DFT results

At the r2SCAN+rVV10 level, orthorhombic Nb$_{2}$TaMgS$_{6}$ (C222$_{1}$) (no spin) shows a volume of 18.6 Å^3/atom.
At the DFT-r2SCAN level, the rhombohedral Tc$_{4}$Ti$_{2}$Sc (10-11) surface (R-3m) shows a specific surface energy of 2.76 J m-2.
According to DFT-r2SCAN, corundum-type gallium oxide has a mean on-site force constant Φ$_{ii}$ of Ga of 282 N/m and a mean on-site force constant Φ$_{ii}$ of O of 244 N/m.
At the r2SCAN+rVV10 level, trigonal InLaPbCl$_{6}$ (P-31c) shows a formation enthalpy of -1.88 eV per atom.